| formula | symmetry | system | theory | remark | result |
|---|---|---|---|---|---|
| Ag2MgAsS4 | I-4 | - | DFT-r2SCAN | - | saturation magnetisation μ_0M_s 0.049 T; spin polarization P at the Fermi energy 30 % |
| SrBi2O6 | P-31m | - | DFT-r2SCAN | - | lowest q = 0 optical phonon frequency ν_opt (minus sign if imaginary) 83.91 cm⁻¹; mean clamped-ion dielectric constant 4.052; isotropically averaged refractive index n(λ → ∞) 2.013; optical anisotropy Δn (n_e − n_o) -0.320 |
| In2SeS | R3m | - | PBEsol+D3 | without LO-TO splitting | maximum zone-center phonon frequency (no LO-TO splitting) 272 cm⁻¹ |
| TaZrCN | P63mc | on the lattice of TaNbCN | DFT-PBEsol | - | N(E) within ~0.2 eV of E_F 0.243 states/eV per atom |
| PbCl2-type ThS2 | Pnma | - | DFT-r2SCAN | - | lattice vibrational free energy at 50 K 34 meV/atom; lattice vibrational free energy at 100 K 30 meV/atom; lattice vibrational free energy at 200 K 12 meV/atom; lattice vibrational free energy at 298 K -17 meV/atom; lattice vibrational free energy at 600 K -148 meV/atom; lattice vibrational free energy at 1000 K -380 meV/atom |
| CuScW2O8 | P-1 | - | DFT-r2SCAN | - | specific isochoric heat capacity c_v at T = 298 K 0.370 kJ/(kg K) |
| Pnma Pd3B(010) on P63mc AlN(11-20) | - | - | r2SCAN+rVV10 | - | minimum atom–atom distance between film and substrate 2.10 angstrom; interface dipole 0.0416 eV |
| ZnGeP | C2/m | - | r2SCAN shifted to the HSE06 gap | - | RI at 589 nm (along b) 3.78; principal refractive index at 589 nm (axis inclined 13° to c) 3.94; principal refractive index at 589 nm (18° from a) 4.89 |
| Sr3PtO6 | R-3 | - | DFT-r2SCAN | without LO-TO splitting | maximum zone-center phonon frequency (no LO-TO splitting) 649 cm⁻¹ |
| strontium magnesium niobate | P-3m1 | - | DFT-HSE06 | - | calculated bandgap energy 4.26 eV |
| LaAuOSe | P21 | - | r2SCAN+rVV10 shifted to the HSE06 gap | - | n_c(589 nm) 2.94; RI at 589 nm (along b) 3.04; real part of the refractive index for E ∥ a at 589 nm 3.29 |
| RhAlBr6 | C2 | - | HSE06+D3 | - | lowest q = 0 optical phonon frequency ν_opt (minus sign if imaginary) 73.80 cm⁻¹ |